formula & method & remark & formation energy E$_{f}$ [eV/atom] \\
\hline
amorphous SiTiTaO$_{x}$N$_{y}$ (Si:Ti:Ta = 87:8:5, O:N = 94:6) & r2SCAN & a learned potential made the glass & -2.783 \\
amorphous As50Ga7S43 & r2SCAN+D3 & a learned potential made the glass & -0.117 \\
a-Si0.65Y0.22La0.13Ox & r2SCAN & a learned potential made the glass & -3.216 \\